Calculated properties

[r2SCAN+rVV10] hexagonal AuNbSe₄ [P6₃/mmc]: unit cell volume (12 atoms) = 267.1 Å³
[r2SCAN] AlHf4N3 [Pm-3m]: unit cell volume (Z = 1) = 108.8 Å³
[r2SCAN] triclinic Ag₄Ga₄Se₇S [P1]: unit cell volume = 392.0 Å³, number of atoms in the cell = 16
[r2SCAN] KNaCdSnS4 [I-4]: unit cell volume (Z = 2) = 428.4 Å³, volume per atom = 26.77 Å³
[PBEsol] monoclinic PtPdNi₂Si₄ [Pm]: unit cell volume = 105.9 Å³, number of formula units Z = 1, volume per atom = 13.24 Å³
[r2SCAN] cubic platinum [Fm-3m]: unit cell volume = 61.17 Å³, number of atoms in the cell = 4, volume per atom = 15.29 Å³
[r2SCAN+rVV10] SnMo3SiN5 [P-3]: unit cell volume = 780.0 Å³, number of atoms in the cell = 60
[PET-OMat-S (machine-learned potential)] rutile-type nickelous fluoride: unit cell volume = 69.05 Å³, number of atoms in the cell = 6
[MACE-MPA-0 (machine-learned potential)] AlSi2S6 [C222] (remark: doubtful: it relaxed to a cell whose proportions differ from the given one's by over 8%): unit cell volume = 514.7 Å³, number of atoms in the cell = 18
[PBE] orthorhombic Al₃GaSb₂As₂ [Fmm2]: unit cell volume = 857.6 Å³, number of atoms in the cell = 32, volume per atom = 26.80 Å³
[MACE-MPA-0 (machine-learned potential)] AgCuSb [I4/mmm]: unit cell volume = 231.5 Å³, number of atoms in the cell = 12, volume per atom = 19.29 Å³
[r2SCAN+D3] rhombohedral arsenous iodide [R-3]: unit cell volume (hexagonal axes, Z = 6) = 933.6 Å³
[r2SCAN] orthorhombic LaMoN₃ [Ama2]: unit cell volume = 325.4 Å³, number of formula units Z = 4
[r2SCAN+rVV10] rhombohedral KAg₂BiCl₆ [R3]: unit cell volume (hexagonal axes, Z = 3) = 818.1 Å³
[r2SCAN] tetragonal MgNi₁₅Al₄ [P4/mmm]: unit cell volume (Z = 1) = 222.2 Å³, volume per atom = 11.11 Å³
[BLYP] tetragonal Pb₄SSe₂Te [P4/mmm]: unit cell volume = 267.2 Å³, number of formula units Z = 1